Calculated properties

| crystal | symmetry | method | volume [A^3/atom] |
|---|---|---|---|
| La12Rh6Sn | Im-3 | r2SCAN | 29.4 |
| S2Se2TeZr | P-1 | LDA | 23.8 |